Simulation summary

| Formula | Space group | Method | Remark | Result |
|---|---|---|---|---|
| Ga2 Na4 O7 Sn1 | P2_1 | r2SCANh | - | volume of the unit cell 390.6 Å³; number of formula units Z 2 |
| 18R-ZnS | R3m | PBEsol | - | volume of the unit cell (hexagonal axes, Z = 18) 691.7 Å³ |
| Ag6 Ba1 Ga8 Pd2 Sr3 | Fmm2 | HSE06 | - | volume of the unit cell 1784 Å³; number of formula units Z 4 |
| Mg1 Te2 Zn1 | R3m | LAK | - | volume of the unit cell (hexagonal axes) 388.8 Å³; number of formula units Z 3 |
| CdPbTe2 | P3m1 | MACE-MPA-0 (machine-learned potential) | - | volume of the unit cell (4 atoms) 170.0 Å³ |
| Cr3 Re1 | P4/mmm | PBEsol | - | volume of the unit cell 48.49 Å³; number of formula units Z 1 |
| pyrochlore bismuth tin oxide | Fd-3m | r2SCAN | - | volume of the unit cell 1199 Å³; number of atoms in the cell 88 |
| A15 Zr3Au | Pm-3n | revPBE | - | volume of the unit cell (Z = 2) 171.1 Å³ |
| ReAl2 | Immm | r2SCAN | - | volume of the unit cell (6 atoms) 85.74 Å³ |
| Al2 La2 S1 | R-3m | PET-MAD-S 1.6 (machine-learned potential) | - | volume of the unit cell (hexagonal axes) 388.8 Å³; number of atoms in the cell 15 |
| In4As3Bi | P-43m | PBEsol | - | volume of the unit cell 243.6 Å³; number of formula units Z 1 |
| B3 Ba4 N6 Na1 | Im-3m | r2SCAN+rVV10 | - | volume of the unit cell 488.6 Å³; number of formula units Z 2; volume per atom 17.45 Å³ |
| Ag2CdSiSe4 | I-42m | rMS-RPBEl | - | volume of the unit cell (16 atoms) 420.1 Å³ |
| SrGe2O5 | P-1 | r2SCAN | - | volume of the unit cell (Z = 2) 191.5 Å³; volume per atom 11.97 Å³ |
| hcp elemental tantalum | P6_3/mmc | RPBE | - | volume of the unit cell 38.03 Å³; number of atoms in the cell 2 |
| Ge3 O8 Si1 | Pmmm | PET-OMAD-S (machine-learned potential) | - | volume of the unit cell (12 atoms) 108.3 Å³; volume per atom 9.023 Å³ |
| Br4 Na1 Tl3 | Cmmm | MS1 | - | volume of the unit cell 569.8 Å³; number of atoms in the cell 16; volume per atom 35.61 Å³ |
| Cu2 Ga2 S3 Se1 | Pc | PET-OMat-S+D3(BJ) (machine-learned potential) | - | volume of the unit cell 306.6 Å³; number of formula units Z 2 |
| Ni1 Si2 Tc1 | P2_1/m | r2SCAN | - | volume of the unit cell (8 atoms) 104.9 Å³ |
| CaMg2N2 (calcium magnesium nitride) | P-3m1 | SevenNet-l3i5+D3(BJ) (machine-learned potential) | - | volume of the unit cell (5 atoms) 64.74 Å³ |
| Cu2 In1 Ni1 | Pmmn | r2SCAN | - | volume of the unit cell (Z = 2) 106.6 Å³ |
| LaSc3Lu4S12 | Pm | PBEsol | - | volume of the unit cell 425.5 Å³; number of formula units Z 1 |
| CaSrMn2O6 | P4/mmm | PBE | not the ground state | volume of the unit cell (10 atoms) 110.3 Å³; volume per atom 11.03 Å³ |
| RbNaCdO2 | C2/c | AM05 | - | volume of the unit cell 366.6 Å³; number of formula units Z 4 |
| Al1 Nb2 | I4/mmm | r2SCAN | - | volume of the unit cell 104.5 Å³; number of formula units Z 2 |
| UIrPb2 | Immm | PET-OMat-S (machine-learned potential) | - | volume of the unit cell (Z = 8) 822.4 Å³ |
| Bi2 Mn2 Pd1 | P3m1 | r2SCAN+rVV10 | - | volume of the unit cell 1794 Å³; number of formula units Z 16 |
| Ga2 Pb2 S5 | Pbca | r2SCAN | - | volume of the unit cell 1698 Å³; number of atoms in the cell 72; volume per atom 23.59 Å³ |
| Au1 In3 Ir1 | P2 | r2SCAN | - | volume of the unit cell (10 atoms) 224.7 Å³; volume per atom 22.47 Å³ |
| Co1 Si1 V1 | F-43m | vdW-DF-cx | - | volume of the unit cell (12 atoms) 157.1 Å³; volume per atom 13.09 Å³ |
| La2AlO3N | I4mm | r2SCAN+D4 | - | volume of the unit cell (Z = 2) 180.2 Å³; volume per atom 12.87 Å³ |
| As1 Bi1 Mo1 | C2/m | r2SCAN+SOC | - | volume of the unit cell 281.4 Å³; number of atoms in the cell 12 |